Simulation summary

| formula | space group | system | theory | remark | result | lab value |
|---|---|---|---|---|---|---|
| triclinic PbB2ZrS3O3 | P1 | - | HSE06 | - | calculated VBM–CBM gap 3.36 eV | - |
| monoclinic ZrHfMgCaN4 | P2/m | - | PBEsol | - | volume 12.1 Å3/atom | - |
| monoclinic barium neodymium niobate | C2/m | - | r2SCAN | - | main component Vzz of the EFG tensor at Ba -5.45 ×10²¹ V/m²; (Vxx − Vyy)/Vzz at the Ba site 0.66; unsigned quadrupole coupling constant (QCC) of Ba 31.1 MHz; highest zero-field quadrupole resonance frequency of the Ba nuclei 16.6 MHz; main component Vzz of the EFG tensor at Nb 0.73 ×10²¹ V/m²; (Vxx − Vyy)/Vzz at the Nb site 0.90 | - |
| Zr2Ni2InSb | I-42d | - | HSE06 with spin–orbit coupling | - | 300 K conductivity-to-relaxation-time ratio (undoped) 7.1e-05 ×10¹⁸ per Ω m s; 600 K conductivity-to-relaxation-time ratio (undoped) 0.061 ×10¹⁸ per Ω m s; 900 K conductivity-to-relaxation-time ratio (undoped) 0.72 ×10¹⁸ per Ω m s | - |
| rhombohedral YB | R-3m | - | r2SCAN+rVV10 | the magnetic order is undecided | net magnetic moment μ 0.06 μB/atom | - |
| hexagonal molybdenum ditelluride | P63/mmc | (0001) surface plane | r2SCAN+rVV10 | - | surface ionization energy 5.05 eV | surface ionisation energy 4.9 eV ((0001) face, photoemission) |
| Na2PdP2O7 | C2/c | at 300 K | r2SCAN | - | 50% quantile of the κL-weighted phonon frequency distribution for a 100 nm grain size 52 cm-1; 90% quantile of the κL-weighted phonon frequency distribution for a 100 nm grain size 212 cm-1 | - |
| BaInGe | P63/mmc | - | r2SCAN | - | average interband ε₂ between 800 and 2500 nm 14 | - |
| orthorhombic ammonium pentazolate | Pcca | - | r2SCAN+rVV10 | - | stiffness matrix element C44 4.0 GPa; stiffness matrix element C55 5.5 GPa; stiffness matrix element C66 11.2 GPa | - |
| Cu2Mg0.5Mn0.5SiSe4 | Pmn21 | random alloy | r2SCAN | - | volume 21.8 Å3/atom | - |
| tetragonal CaBaTe2 | I41/amd | - | r2SCAN+rVV10 | - | CBM effective mass 0.40 m_e | - |
| monoclinic Ni3Ir8 | C2/m | at 7.5 GPa | SOGGA11 | - | near-Fermi-level density of states (DOS, window half-width ≈ 0.4 eV) 1.220 states/eV per atom | - |